First-principles data

SevenNet-0 (machine-learned potential) run on HfIn2Al [I-4m2] finished: cell volume = 165.1 Å³, number of formula units Z = 2
r2SCAN meta-GGA run on Ba3Pb2O7 [I4/mmm] finished: unit-cell volume = 405.8 Å³, number of atoms in the cell = 24
r2SCAN meta-GGA run on Y6Mg5Ge [Cmmm] finished: unit cell volume (Z = 2) = 634.1 Å³
r2SCAN meta-GGA run on K6ZnS4 [P63mc] finished: unit cell volume = 633.7 Å³, number of atoms in the cell = 22
HSE06 hybrid DFT run on Bi2SO5 [P1] finished: unit cell volume = 117.7 Å³, number of formula units Z = 1
PET-OMAD-S (machine-learned potential) run on Co4GeSi3 [R3] finished: conventional cell volume (hexagonal axes) = 260.9 Å³, number of formula units Z = 3, volume per atom = 10.87 Å³
DFT (PBE) run on cubic BaMoO3 finished: conventional cell volume = 68.32 Å³, number of atoms in the cell = 5, volume per atom = 13.66 Å³
DFT (PBEsol) run on MgCdMn4Te6 [P3m1] (remark: not the ground state) finished: unit cell volume = 378.6 Å³, number of formula units Z = 1
HISS run on MgSc2Pd3 [P4/mmm] (remark: doubtful: it relaxed to a cell whose proportions differ from the given one's by over 8%) finished: volume of the unit cell (6 atoms) = 104.1 Å³, volume per atom = 17.35 Å³
PET-OMAD-S (machine-learned potential) run on HfW [Pm-3m] finished: unit cell volume (Z = 1) = 35.81 Å³
DFT (PBEsol) run on RuAl3 [P42/mnm] finished: volume of the conventional unit cell = 274.7 Å³, number of formula units Z = 4
rev-vdW-DF2 run on PbHfCSn [R3m] finished: unit cell volume (hexagonal axes) = 558.3 Å³, number of formula units Z = 6, volume per atom = 23.26 Å³
r2SCAN+rVV10 run on KAs4O6Cl [P6/mmm] finished: cell volume V = 207.6 Å³, number of formula units Z = 1
HSE06 hybrid DFT run on Pd2Al [I4/mmm] finished: unit cell volume = 86.08 Å³, number of formula units Z = 2, volume per atom = 14.35 Å³
PET-MAD-S 1.6 (machine-learned potential) run on TiS2 [P42/mnm] finished: unit cell volume (Z = 2) = 116.7 Å³
r2SCAN meta-GGA run on Ba2Au2Te2Se [C2/m] finished: unit cell volume = 496.5 Å³, number of atoms in the cell = 14
r2SCAN meta-GGA run on RbLaEuF6 [P-62c] finished: unit cell volume = 283.0 Å³, number of atoms in the cell = 18, volume per atom = 15.72 Å³
DFT (PBEsol) run on FeMnNiPt [P4/mmm] finished: cell volume (8 atoms) = 99.92 Å³
r2SCAN+rVV10 run on PtVSbS6 [P2/m] finished: cell volume = 1476 Å³, number of formula units Z = 8, volume per atom = 20.50 Å³
r2SCAN meta-GGA run on Hf2Zr2O [P4/mmm] finished: volume of the conventional unit cell (Z = 1) = 92.40 Å³
r2SCAN+SOC run on Zr2ZnAl [I4/mmm] finished: unit cell volume = 150.4 Å³, number of formula units Z = 2
PBE+D3(BJ) run on α-V2O5 [Pmmn] finished: conventional cell volume = 180.1 Å³, number of formula units Z = 2, volume per atom = 12.86 Å³
PET-OMat-S (machine-learned potential) run on HfTaWMo [Cmm2] finished: cell volume V (8 atoms) = 141.3 Å³
MACE-MPA-0 (machine-learned potential) run on TiSi3C4 [P-4m2] finished: unit cell volume (Z = 1) = 89.76 Å³, volume per atom = 11.22 Å³
HSE06 hybrid DFT run on B2NP [Pmn21] finished: unit cell volume = 68.16 Å³, number of atoms in the cell = 8, volume per atom = 8.520 Å³
HSE06 hybrid DFT run on Pt [R-3m] finished: volume of the conventional unit cell (hexagonal axes, 9 atoms) = 137.1 Å³
r2SCAN meta-GGA run on Y2NiSi2 [Cmcm] finished: unit-cell volume = 394.4 Å³, number of atoms in the cell = 20
mBEEF run on LiSr4Ta3O12 [Im-3m] finished: volume of the conventional unit cell (Z = 2) = 522.8 Å³
rev-vdW-DF2 run on SrB4O7 [Pmn21] finished: unit-cell volume = 202.6 Å³, number of formula units Z = 2
PBEsol+D3(BJ) run on IO2F [Cc] (remark: doubtful: this method may have relaxed the cell to another structure than the given one) finished: unit cell volume = 225.9 Å³, number of formula units Z = 4
r2SCAN meta-GGA run on ScMnCo4 [F-43m] finished: conventional cell volume (24 atoms) = 311.3 Å³, volume per atom = 12.97 Å³
DFT-LDA run on BaPdLi2 [R-3m] finished: cell volume V (hexagonal axes, Z = 3) = 273.4 Å³